According to DFT-r2SCAN, VNiSb (No. 139) has a mean atomic volume of 15.6 Å^3/atom.

According to r2SCAN+U, Ba2FeTiO6 (No. 225) has a mean atomic volume of 12.7 Å^3/atom.